DFT results

compound; symmetry; method; result
Sc5GaN6; P-3m1; r2SCAN; "conventional cell volume (12 atoms) 132.5 Å³; volume per atom 11.04 Å³"
ScSeCl; Pmmn; SevenNet-l3i5+D3(BJ) (machine-learned potential); "conventional cell volume 144.9 Å³; number of formula units Z 2; volume per atom 24.15 Å³"
iridium palladium silicide (IrPd3Si4); Pm; PBE; "conventional cell volume 119.6 Å³; number of atoms in the cell 8"
ordered In0.8Ga0.2Sb; Imm2; r2SCAN; "conventional cell volume 677.6 Å³; number of atoms in the cell 20; volume per atom 33.88 Å³"
ZnAl2SiN4; I-42m; r2SCAN; "conventional cell volume (Z = 2) 165.1 Å³; volume per atom 10.32 Å³"
MgLu3O; Pm-3m; HSE06; "conventional cell volume 105.1 Å³; number of atoms in the cell 5; volume per atom 21.01 Å³"
intermetallic ScCuGa2; R-3m; PET-MAD-S 1.6 (machine-learned potential); conventional cell volume (hexagonal axes, 12 atoms) 202.2 Å³
cerium titanium tin antimonide (CeTi2Sn2Sb); P4mm; MACE-MPA-0 (machine-learned potential); "conventional cell volume 153.1 Å³; number of formula units Z 1"